First-principles data

According to DD-RSH-CAM with spin-orbit coupling, monoclinic InGa$_{2}$As$_{3}$ (indium gallium arsenide) in Cc has a calculated difference between the lowest direct and fundamental band gaps (E$_{dir}$ − E$_{g}$) in DD-RSH-CAM of 0.00 eV.

According to r2SCAN meta-GGA, tetragonal ordered LaNi$_{2}$As$_{1.5}$P$_{0.5}$ in P-4m2 has a shear modulus of 61.5 GPa, an E of 159 GPa, a Poisson's coefficient ν of 0.29, a ρ$_{calc}$ of 7.66 g/cm³, a bulk modulus of elasticity of 126 GPa and a universal anisotropy index A^U of 0.10.

According to HSE06 hybrid DFT, K on Ba's site in BaCu2Se2 in Pnma has an acceptor level (0/-) above E$_{v}$ of 0.03 eV and an acceptor level (0/-) below E$_{c}$ of 1.66 eV.

At the r2SCAN meta-GGA level, rhombohedral intermetallic WPd$_{4}$ in R-3m shows a shear modulus of 30 GPa and an E of 87 GPa.